[r2SCAN meta-GGA] NiPd2Te2 in Ibam: bulk modulus = 97 GPa